With vdW-DF3-opt2, we obtain for VCr3 (space group Fm-3m, cubic) a unit cell volume of 186.7 Å³ and a number of atoms in the cell of 16.

With r2SCAN+D3(BJ), we obtain for SbN9 (space group R-3, rhombohedral) a unit cell volume (hexagonal axes) of 854.9 Å³, a number of formula units Z of 6 and a volume per atom of 14.25 Å³.

With hybrid DFT (HSE06), we obtain for CaIn2Zn2 (space group Fmmm) a unit cell volume of 459.7 Å³ and a number of formula units Z of 4.

Calculations on MoCrMnAl (space group F-43m, cubic) with DFT (r2SCAN) (remark: doubtful) yield a unit cell volume (16 atoms) of 209.9 Å³ and a volume per atom of 13.12 Å³.

Calculations on Y6BiS4 (space group Cmcm, orthorhombic) with r2SCAN+rVV10 yield a unit cell volume (44 atoms) of 1029 Å³.

With DFT (LDA), we obtain for MgZr4InC2 (space group P-6m2, hexagonal) a unit cell volume of 143.2 Å³ and a number of atoms in the cell of 8.

With r2SCAN+U, we obtain for RuMo7(P2O7)8 (space group P-1) a unit cell volume of 1034 Å³, a number of formula units Z of 1 and a volume per atom of 12.92 Å³.

Calculations on La4SbO4I (space group C2/m) with DFT (r2SCAN) yield a unit cell volume (Z = 2) of 456.4 Å³.

With SevenNet-l3i5+D3(BJ) (machine-learned potential), we obtain for Zr2PtNiGe2 (space group P-4m2, tetragonal) a unit cell volume (Z = 1) of 108.5 Å³.

Calculations on CaZrNi6Si4 (space group P6/mmm, hexagonal) with MACE-MPA-0 (machine-learned potential) yield a unit cell volume (12 atoms) of 163.4 Å³.

Calculations on In3AlP2As2 (space group P3m1, trigonal) with MS0 yield a unit cell volume of 206.1 Å³, a number of formula units Z of 1 and a volume per atom of 25.77 Å³.

Calculations on Sc3CrO6 (space group R-3) with r2SCAN+D3 yield a unit cell volume (hexagonal axes) of 674.4 Å³ and a number of formula units Z of 6.

With DFT (r2SCAN), we obtain for TiV4W (space group F-43m, cubic) a unit cell volume of 342.7 Å³ and a number of formula units Z of 4.

With MACE-MPA-0 (machine-learned potential), we obtain for CoSc2SnO6 (space group P-6m2) a unit cell volume of 124.2 Å³ and a number of atoms in the cell of 10.

With DFT (LDA), we obtain for CdZnTe2 (space group P-4m2) a unit cell volume of 121.3 Å³, a number of formula units Z of 1 and a volume per atom of 30.32 Å³.

Calculations on C13H15ClN4O3 (space group P1, triclinic) with r2SCAN+rVV10 yield a unit cell volume (Z = 2) of 690.5 Å³ and a volume per atom of 9.590 Å³.

Calculations on cubic CaTiO3 with PW91 yield a unit cell volume of 58.42 Å³ and a number of atoms in the cell of 5.

Calculations on HfSe (space group P63/mmc) with DFT (r2SCAN) yield a unit cell volume of 76.80 Å³ and a number of formula units Z of 2.

With DFT (r2SCAN), we obtain for In3GaAlN5 (space group R3m, rhombohedral) a unit cell volume (hexagonal axes) of 410.1 Å³, a number of formula units Z of 3 and a volume per atom of 13.67 Å³.

Calculations on Sr5CaPb2O8 (space group I-42m) with DFT (r2SCAN) yield a unit cell volume of 1089 Å³, a number of formula units Z of 4 and a volume per atom of 17.01 Å³.

With DFT (PBEsol), we obtain for La2NiCuGe2 (space group P-6m2, hexagonal) a unit cell volume of 125.8 Å³, a number of atoms in the cell of 6 and a volume per atom of 20.97 Å³.

Calculations on PrFeGe2 (space group Cmcm, orthorhombic) with PET-OMat-S (machine-learned potential) yield a unit cell volume (16 atoms) of 308.6 Å³ and a volume per atom of 19.29 Å³.

Calculations on Mg7Ag12Ga (space group R3m) with DFT (r2SCAN) yield a unit cell volume (hexagonal axes, Z = 3) of 1056 Å³.

Calculations on Cu3Si (space group P63/mmc) with DFT (r2SCAN) yield a unit cell volume (Z = 2) of 93.12 Å³.